* ZrO2 in P42/nmc, F(i) center, in the growth limit that most favours this defect: r2SCAN with HSE06 band edges formation energy E_f of the defect with charge +2 for a Fermi level at the top of the valence band -0.65 eV, formation energy E_f of the defect with charge +1 for a Fermi level at the top of the valence band 0.27 eV, formation energy E_f of the defect with charge 0 for a Fermi level at the top of the valence band 3.21 eV, formation energy E_f of the defect with charge -1 for a Fermi level at the top of the valence band 4.19 eV
* CsRe(H3PO4)(HPO4)2 in P-1: DFT (r2SCAN) ratio of bulk to shear moduli (K/G) 2.07, speed of sound (longitudinal) 3.18 km/s, transverse elastic wave velocity v_t 1.72 km/s, mean sound velocity v_m 1.92 km/s, T_Debye 245 K, lower limit of lattice thermal conductivity 0.68 W/(m K)
* SrAl2As2 in P63/mmc, V(Sr) (q = 0) center, at the Sr-rich extreme: DFT (r2SCAN) defect formation energy 2.51 eV
* half-Heusler LuPtSb in F-43m: hybrid DFT (HSE06) high-frequency relative permittivity 16.9, optical refractive index 4.11, birefringence δ 0.000, reflectance in the transparent region below the gap 0.371, electronic contribution to the polarizability 13.8 Å³ per formula unit
* CdCr2SnO6 in R3: DFT (r2SCAN) G_Hill 88.35 GPa, VRH Young's modulus 229.7 GPa, elastic modulus C11 341.8 GPa, elastic modulus C12 163.5 GPa, elastic modulus C13 126.9 GPa, elastic modulus C33 243.4 GPa
* In2BiAs in I-42d: r2SCAN+rVV10 σ_abs/V for a small spherical nanoparticle in water at λ = 400–700 nm 11 μm²/μm³, σ_abs/V for a small spherical nanoparticle in water at λ = 700–1350 nm 2.7 μm²/μm³
* NbIrTiAl in F-43m: DFT (LDA) (remark: not the ground state) net magnetic moment μ 0.30 μB per atom
* Sr3PtAg in P21/c: DFT (r2SCAN) density of states at the Fermi level with spin-orbit coupling 0.53 per eV per atom